Calculated properties

Pd5Sb [Cmmm] by r2SCAN -> bulk modulus B_0 170 GPa